DFT results

When Ca$_{2}$IrSn$_{8}$ (P4/mmm) is calculated with DFT-r2SCAN, the ρ × λ (worst axis) is 44.2 ×10⁻¹⁶ Ω m². We ran DFT-r2SCAN on Ca$_{2}$Ag$_{9}$Zn$_{3}$ (C222) and found that its ρ × λ (worst axis) is 15.8 ×10⁻¹⁶ Ω m². We ran DFT-r2SCAN on La$_{4}$IrAu (P2$_{1}$/m) and found that its ρ × λ (worst axis) is 23.5 ×10⁻¹⁶ Ω m². When Ba$_{2}$SrTcO$_{6}$ (P2$_{1}$/c) is calculated with DFT-r2SCAN, the ρ × λ (worst axis) is 587 ×10⁻¹⁶ Ω m² and the current spin polarization is 100 %. When Co2MnIn (P4/mmm) is calculated with DFT-r2SCAN, the ρ × λ (worst axis) is 71.7 ×10⁻¹⁶ Ω m². We ran DFT-r2SCAN on Zr$_{2}$Co (Immm) and found that its ρ × λ (worst axis) is 27.5 ×10⁻¹⁶ Ω m². We ran DFT-r2SCAN on Ti4MnSb2 (I4/mcm) and found that its ρ × λ (worst axis) is 76.3 ×10⁻¹⁶ Ω m² and its current spin polarization is 76 %. When La$_{6}$Os$_{2}$PtBr$_{3}$ (C2/m) is calculated with r2SCAN+rVV10, the ρ × λ (worst axis) is 262 ×10⁻¹⁶ Ω m². When NiSn$_{4}$ (Ccce) is calculated with DFT-r2SCAN, the ρ × λ (worst axis) is 14.9 ×10⁻¹⁶ Ω m². We ran DFT-r2SCAN on Y5ZrCu4 (P4/mmm) and found that its ρ × λ (worst axis) is 28.9 ×10⁻¹⁶ Ω m². When Ta$_{5}$VW$_{6}$ (Immm) is calculated with DFT-r2SCAN, the ρ × λ (worst axis) is 8.23 ×10⁻¹⁶ Ω m². We ran DFT-r2SCAN on YNbC$_{2}$ (Pnma) and found that its ρ × λ (worst axis) is 33.3 ×10⁻¹⁶ Ω m². We ran DFT-r2SCAN on La$_{4}$Zn$_{2}$N (C2/m) and found that its ρ × λ (worst axis) is 27.9 ×10⁻¹⁶ Ω m². When CePa$_{3}$Se$_{8}$ (R$\bar{3}$m) is calculated with r2SCAN+rVV10, the ρ × λ (worst axis) is 636 ×10⁻¹⁶ Ω m² and the current spin polarization is 100 %. We ran DFT-r2SCAN on BaMnN$_{3}$ (Cmcm) and found that its ρ × λ (worst axis) is 922 ×10⁻¹⁶ Ω m². When Y$_{2}$IrGa$_{2}$ (C2/m) is calculated with DFT-r2SCAN, the ρ × λ (worst axis) is 44.5 ×10⁻¹⁶ Ω m². We ran DFT-r2SCAN on Ni$_{3}$Zn$_{4}$ (P6$_{3}$/m) and found that its ρ × λ (worst axis) is 11.7 ×10⁻¹⁶ Ω m². When LaPd4CuSn2 (R-3m) is calculated with DFT-r2SCAN, the ρ × λ (worst axis) is 30.0 ×10⁻¹⁶ Ω m². When Y$_{3}$Ni$_{8}$Al (R3m) is calculated with DFT-r2SCAN, the ρ × λ (worst axis) is 23.4 ×10⁻¹⁶ Ω m². We ran DFT-r2SCAN on Ni$_{14}$AlAs (P4/mmm) and found that its ρ × λ (worst axis) is 12.2 ×10⁻¹⁶ Ω m² and its current spin polarization is 38 %. When Sc$_{3}$SbTe$_{2}$ (Immm) is calculated with r2SCAN+rVV10, the ρ × λ (worst axis) is 18.2 ×10⁻¹⁶ Ω m². We ran DFT-r2SCAN on MgSn (C2/m) and found that its ρ × λ (worst axis) is 17.0 ×10⁻¹⁶ Ω m². We ran DFT-r2SCAN on TlAg2CaF8 (P2/m) and found that its ρ × λ (worst axis) is 363 ×10⁻¹⁶ Ω m² and its current spin polarization is -100 %. We ran DFT-r2SCAN on TiMoZn$_{2}$ (P4/mmm) and found that its ρ × λ (worst axis) is 20.7 ×10⁻¹⁶ Ω m².